DFT results

| Formula | Symmetry | Case | Theory | Remark | Result | measured |
|---|---|---|---|---|---|---|
| Lu$_6$Cu$_2$ZnAg$_3$ | I4mm | - | HSE | - | volume per atom 21.7 Å^3/atom | - |
| amorphous Al65Ca19Si16 oxynitride with 38% N | - | - | r²SCAN+rVV10 | a learned potential made the glass | average Born effective charge of Al 2.61 e; average Born effective charge of Ca 2.41 e; average Born effective charge of N -2.29 e; average Born effective charge of O -1.99 e; average Born effective charge of Si 2.95 e | - |
| CsIn$_5$Te$_8$ | C2/m | - | r²SCAN+rVV10 | - | ΔE$_f$ -0.54 eV/atom | - |
| Mn2Sn3O8 | C2/m | N substituting for O (next to 3 Sn), 1 in 16 | HISS | - | calculated energy separation between the highest filled and lowest empty states 1.467 eV; M$_{tot}$ per cell 19 Bohr magnetons; maximum local spin moment 4.365 Bohr magnetons | - |
| Nb$_9$O$_{21}$(PO$_4$) | I$\bar{4}$ | carbon incorporated on the oxygen sublattice ($\mathrm{C_{O}}$), on the 8g position, fractional coordinates 0.05, 0.12, -0.0 | r²SCAN with HSE06 band edges | By its imaginary polar vibration the perfect crystal would distort at 0 K, and these numbers are for the undistorted form | (+2/+4) defect level above the top of the valence band 2.96 eV; (+1/+2) defect level above the top of the valence band 2.98 eV | - |
| zinc-blende GaAs | F-43m | Si on Ga's site next to Sn on Ga's site | r²SCAN | - | lowest energy found at a separation of 5.67 Å relative to the nearest-neighbor pair (charge state +2) -0.07 eV | - |
| RbCuMnTe2 | I-4m2 | +1.2% uniaxial strain along [001] | HSE | - | net magnetization 1.00 Bohr magnetons per atom | - |
| Na$_3$Sr$_2$PaSe$_6$ | C2/m | - | r²SCAN+rVV10 | - | hull distance 0.0 meV/atom; cohesive energy 4.34 eV/atom; crystal density 4.79 g/cm³; DFT+SOC formation energy -1.821 eV/atom | - |
| CoCu | Pm-3m | - | GGA-PBEsol | - | net magnetization 0.73 Bohr magnetons per atom | - |
| tetragonal Cu$_2$CdGeSe$_4$ | - | - | r²SCAN | - | volume per atom 23.1 Å^3/atom | - |
| Yb$_2$Ti$_2$O$_7$ | Fd$\bar{3}$m | - | optB88-vdW | - | unit-cell parameter a 10.084 Å | a = 10.03 Å (pyrochlore) |
| Nb$_5$Rh$_4$Pd | P4/mmm | - | r²SCAN | - | ΔE$_f$ -0.42 eV/atom | - |
| BaRh$_2$Zn | R$\bar{3}$m | - | r²SCAN | - | phonon-limited in-plane resistivity ρ$_{ab}$ at 300 K 37.05 μΩ cm; phonon contribution to the c-axis resistivity at 300 K 132.3 μΩ cm; λ$_{ep}$ 0.278; electronic mean free path ℓ at 300 K 11.97 nm | - |
| Mn2C | P-31m | - | r²SCAN | - | Mn-site V$_{zz}$ -3.29 ×10²¹ V/m²; EFG asymmetry parameter η at the Mn site 0.31; magnitude of e²qQ/h at the Mn site 26.3 MHz; highest NQR transition frequency for Mn 7.73 MHz | - |
| YTi$_2$Rh$_3$ | P4/mmm | - | LDA | - | density of states within about 0.2 eV of the Fermi energy 0.791 states/eV per atom | - |
| P | P$\bar{3}$m1 | - | r²SCAN+rVV10 shifted to the HSE06 gap | - | calculated absorption onset energy minus bandgap 1.66 eV; photon energy hν at the 10 per micron onset of direct absorption 2.80 eV; α$_{dir}$(589 nm) 0.00 per μm; theoretical maximum power conversion efficiency of a 0.5 μm thick solar cell from direct absorption 2.8 % | - |
| Ba$_2$(BO$_3$)I | P$\bar{3}$m1 | - | r²SCAN | - | magnitude of e²qQ/h at the O site 2.94 MHz; highest NQR transition frequency for O 0.782 MHz; I-site V$_{zz}$ 3.61 ×10²¹ V/m²; EFG asymmetry parameter η at the I site 0.00; magnitude of e²qQ/h at the I site 60.1 MHz; highest NQR transition frequency for I 18.0 MHz | - |
| V$_2$Mo$_2$O$_{11}$ | R$\bar{3}$m | CB electrons | HSE06 with spin–orbit coupling | - | thermopower at 300 K for a doping level of 1e+18 cm⁻³ -519 μV K⁻¹; thermopower at 300 K for a doping level of 1e+19 cm⁻³ -326 μV K⁻¹; thermopower at 300 K for a doping level of 1e+20 cm⁻³ -159 μV K⁻¹; thermopower at 300 K for a doping level of 1e+21 cm⁻³ -76 μV K⁻¹ | - |
| Nd$_5$Sb$_3$ | P6$_3$/mcm | - | r²SCAN+rVV10 | - | nearest-neighbour bond length d(Nd–Sb) 3.15 Å; closest Nd–Nd contact distance 3.24 Å | - |
| Ti$_3$Cu$_4$Al | Pmm2 | germanium incorporated on the aluminum sublattice ($\mathrm{Ge_{Al}}$), 1 in every 4 substituted | r²SCAN | - | energy of substitution 0.14 eV | - |
| a-Si$_{0.46}$Al$_{0.44}$Ti$_{0.1}$O$_{1.273}$N$_{0.338}$ | - | - | HSE | a learned potential made the glass | calculated band gap (tail states included) 3.491 eV | - |
| YIr3B4 | P63/m | - | r²SCAN | - | bare conduction-electron plasma energy E$_p$ 2.03 eV; minimum principal-axis bare plasma energy ħω_p,min 1.79 eV; position of the lowest plasmon resonance 9.46 eV; α$_s$ (opaque sample) 53 %; visible light transmittance of a 10 nm film 20 %; spectral extent of optical hyperbolicity 0.00 eV | - |
| Sn$_4$Si$_3$C | P3m1 | - | HSE | - | calculated E$_g$ 0.00 eV | - |
| BiZnF$_5$ | C2/c | - | r²SCAN | - | hull distance 137 meV/atom; cohesive energy 3.63 eV/atom; crystal density 5.37 g/cm³; DFT+SOC formation energy -2.379 eV/atom | - |
| In0.1875Al0.8125As/AlAs0.8125Sb0.1875 on In0.1875Al0.8125As(001) | - | - | HSE06 with spin–orbit coupling | - | conduction band step from In$_{0.1875}$Al$_{0.8125}$As to AlAs$_{0.8125}$Sb$_{0.1875}$ -0.106 eV; valence band step from AlAs$_{0.8125}$Sb$_{0.1875}$ to In$_{0.1875}$Al$_{0.8125}$As -0.215 eV; calculated bandgap of In$_{0.1875}$Al$_{0.8125}$As 1.969 eV; calculated bandgap of AlAs$_{0.8125}$Sb$_{0.1875}$ 1.648 eV | - |
| Nb$_2$RuB$_2$ | P4/mnc | - | r²SCAN | - | volume per atom 11.8 Å^3/atom | - |
| YRh$_5$InAs$_2$ | P4/mmm | - | r²SCAN | - | worst-axis ρ$_{0λ}$ 31.4 ×10⁻¹⁶ Ω m² | - |
| LiCoAsO4 | Pnma | - | r²SCAN+U | - | gravimetric heat capacity at constant volume (298 K) 0.635 kJ/(kg K) | - |
| RbPbCoCl$_5$ | C2/c | - | r²SCAN+U+rVV10 | - | avg. Bader vol. (Rb) 29.2 Å^3; avg. Bader vol. (Pb) 24.4 Å^3; avg. Bader vol. (Co) 13.2 Å^3; avg. Bader vol. (Cl) 35.2 Å^3 | - |
| ordered GaAs$_{0.5}$Sb$_{0.5}$ | P3m1 | +2.4% uniaxial deformation along [11$\bar{2}$0], cell otherwise fixed | MACE-MPA-0 (machine-learned potential) | without LO-TO splitting | highest-frequency Γ mode without LO–TO splitting 227 1/cm | - |
| Ga$_2$AlN$_3$ | P3m1 | - | GGA-PBEsol | - | volume per atom 11.1 Å^3/atom | - |
| CsCeTeCl$_2$ | Cmcm | - | r²SCAN+rVV10 shifted to the HSE06 gap | - | refractive index in the long-wavelength limit 1.96; high-frequency dielectric constant 3.84; refractive index at 589 nm 2.05; long-wavelength Δn 0.209; birefringence at a wavelength of 589 nm 0.282; photon energy hν at the 1 per micron onset of direct absorption 3.05 eV | - |